As measured, Mo4O11 (η) is found to have a Sommerfeld coefficient of 3 mJ/(mol K²). Pb (fcc) was studied experimentally, and its Sommerfeld coefficient equals 2.99 mJ/(mol K²). As measured, Cd is found to have a Sommerfeld coefficient of 0.688 mJ/(mol K²). As measured, UCd11 (heavy fermion, low-temperature limit) is found to have a Sommerfeld coefficient of 840 mJ/(mol K²).